Computed values

crystal & space group & case & method & remark & result \\
\hline
Cd3HgSe2Te2 & Amm2 & - & GAM & doubtful: it includes the strain energy of another functional's geometry & enthalpy of formation -0.3 eV atom⁻¹ \\
CdAl4Sb4S & R3m & Fe incorporated on the Al sublattice (Fe_Al), on the 3a site, fractional coordinates 0, 0, 0.39 & r²SCAN+rVV10 with HSE06 band edges & - & charge-state transition level (0/-1) referenced to the VBM 0.58 eV; charge-state transition level (0/-1) under the CBM 0.76 eV \\
gamma-Sr2GeSe4 & - & - & r²SCAN+rVV10 & - & incompressibility 34 GPa \\
Ca3GeN3 & R-3 & - & r2SCAN & - & softest optical mode frequency at q = 0 (negative if unstable) 143.5 cm-1; average lattice thermal conductivity at 300 K 6.981 W/mK; κ_L perpendicular to c at 300 K 7.262 W/mK; lattice thermal conductivity κ_L along c at 300 K 6.418 W/mK; mean κ_lat of the monoisotopic crystal at T = 300 K 7.055 W/mK \\
FrK4I5 & Immm & - & r²SCAN+rVV10 & - & E_hull 31 meV per atom; mass density 3.61 g/cm³; E_form (SOC) -1.660 eV atom⁻¹ \\
Yb3Cu4Si4 & Immm & - & r2SCAN & - & cell volume per atom 16 Å³ per atom \\
Ba2YTaS6 & Fm-3m & - & r²SCAN + spin-orbit coupling & - & r2SCAN band gap with spin-orbit coupling 0.75 eV \\
V4GaSnN2 & P-6m2 & - & r2SCAN & - & average QTAIM atomic volume of V 9.8 Å3; average QTAIM atomic volume of Ga 19.6 Å3; average QTAIM atomic volume of Sn 22.8 Å3; average QTAIM atomic volume of N 10.4 Å3 \\
BaSn(PO4)2(11-2) surface & C2/m & O termination above O and 2 O & r2SCAN & - & vertical relaxation of surface oxygen (negative towards the centre of the slab) -0.20 Å \\
WTiSi2 & Pmn2_1 & -2.4% (010) biaxial strain & r2SCAN & - & calculated bandgap energy 0.0 eV \\
MgB2GeO6 & R-3 & +4.5% biaxial strain in the (11-20) plane & r2SCAN & - & softest optical mode frequency at q = 0 (negative if unstable) 199.5 cm-1; average ε_∞ 3.156; mean long-wavelength refractive index 1.777 \\
CaGa2Se4 (calcium selenogallate) & Cccm & - & r²SCAN+rVV10 and r²SCAN & - & electron Fröhlich parameter α_e 0.985; electron polaron binding energy 28 meV; conduction-band polaron mass 0.43 m_0; average ħω_LO 28 meV \\
Pt12Al3Sb & P4/mmm & - & r2SCAN & - & imaginary dielectric function ε_2 (interband only) at 0.5 eV 29; imaginary dielectric function ε_2 (interband only) at 0.75 eV 18; imaginary dielectric function ε_2 (interband only) at 1 eV 23; imaginary dielectric function ε_2 (interband only) at 1.25 eV 35; imaginary dielectric function ε_2 (interband only) at 1.5 eV 36; imaginary dielectric function ε_2 (interband only) at 2 eV 41 \\
Ba2PdO2F2 & I4/mmm & - & r2SCAN & - & bulk modulus (K) 88.7 GPa \\
Na2Ba2UO2S4 & P-1 & - & r2SCAN & - & Ba quadrupolar coupling constant C_Q (absolute value) 43.5 MHz; highest nuclear quadrupole resonance frequency of barium 22.6 MHz; electric field gradient (EFG) V_zz at uranium nuclei 23.9 ×10²¹ V/m²; asymmetry parameter of the electric field gradient at U 0.21; electric field gradient (EFG) V_zz at oxygen nuclei 1.08 ×10²¹ V/m²; asymmetry parameter of the electric field gradient at O 0.83 \\
Cr3C2 (trichromium dicarbide) & R-3c & - & HSE06 & - & electronic density of states near the Fermi level (within about 0.4 eV) 0.749 states/eV per atom \\